Computed values

Na2BaSnS4 (I-42m), 119Sn Mössbauer spectrum
functional: r²SCAN+rVV10
Sn isomer shift relative to CaSnO3 or SnO2: 1.25 mm/s
tin quadrupole splitting Δ: -0.14 mm/s
Sn-site Vzz: 1.65 ×10²¹ V/m²
EFG asymmetry (Sn): 0.00

Hf4SnTe5 (C2/m), 119Sn Mössbauer spectrum
functional: r²SCAN+rVV10
Sn isomer shift relative to CaSnO3 or SnO2: 1.78 mm/s
tin quadrupole splitting Δ: -0.12 mm/s
Sn-site Vzz: 1.40 ×10²¹ V/m²
EFG asymmetry (Sn): 0.55

Pd2HfSn (Pmmn), 119Sn Mössbauer spectrum
functional: r2SCAN meta-GGA
Sn isomer shift relative to CaSnO3 or SnO2: 1.36 mm/s
tin quadrupole splitting Δ: 0.93 mm/s
Sn-site Vzz: -11.2 ×10²¹ V/m²
EFG asymmetry (Sn): 0.04

Hf2SnB (P63/mmc), 119Sn Mössbauer spectrum
functional: r2SCAN meta-GGA
Sn isomer shift relative to CaSnO3 or SnO2: 2.09 mm/s
tin quadrupole splitting Δ: 2.72 mm/s
Sn-site Vzz: -32.8 ×10²¹ V/m²
EFG asymmetry (Sn): 0.00

Hf2Pd9Sn (P4/mmm), 119Sn Mössbauer spectrum
functional: r2SCAN meta-GGA
Sn isomer shift relative to CaSnO3 or SnO2: 1.73 mm/s
tin quadrupole splitting Δ: -0.13 mm/s
Sn-site Vzz: 1.56 ×10²¹ V/m²
EFG asymmetry (Sn): 0.00

TiCoCuSn (F-43m), 119Sn Mössbauer spectrum
functional: r2SCAN meta-GGA
Sn isomer shift relative to CaSnO3 or SnO2: 1.18 mm/s
tin quadrupole splitting Δ: -0.05 mm/s
Sn-site Vzz: 0.57 ×10²¹ V/m²
EFG asymmetry (Sn): 0.00

La3CoAl3Sn2 (P-62m), 119Sn Mössbauer spectrum
functional: r2SCAN meta-GGA
Sn isomer shift relative to CaSnO3 or SnO2: 1.95 mm/s
tin quadrupole splitting Δ: 1.59 mm/s
Sn-site Vzz: -19.2 ×10²¹ V/m²
EFG asymmetry (Sn): 0.05

K2SnP2 (Ibam), 119Sn Mössbauer spectrum
functional: r²SCAN+rVV10
Sn isomer shift relative to CaSnO3 or SnO2: 1.56 mm/s
tin quadrupole splitting Δ: 0.14 mm/s
Sn-site Vzz: -1.59 ×10²¹ V/m²
EFG asymmetry (Sn): 0.46

Fr2SnP2 (Ibam), 119Sn Mössbauer spectrum
functional: r²SCAN+rVV10
Sn isomer shift relative to CaSnO3 or SnO2: 1.60 mm/s
tin quadrupole splitting Δ: 0.18 mm/s
Sn-site Vzz: -2.22 ×10²¹ V/m²
EFG asymmetry (Sn): 0.00

Am2Sn2O7 (Fd-3m), 119Sn Mössbauer spectrum
functional: r2SCAN meta-GGA
Sn isomer shift relative to CaSnO3 or SnO2: 0.14 mm/s
tin quadrupole splitting Δ: -0.63 mm/s
Sn-site Vzz: 7.61 ×10²¹ V/m²
EFG asymmetry (Sn): 0.00

SrSn(IO3)6 (R-3), 119Sn Mössbauer spectrum
functional: r2SCAN meta-GGA
Sn isomer shift relative to CaSnO3 or SnO2: 0.08 mm/s
tin quadrupole splitting Δ: 0.09 mm/s
Sn-site Vzz: -1.10 ×10²¹ V/m²
EFG asymmetry (Sn): 0.00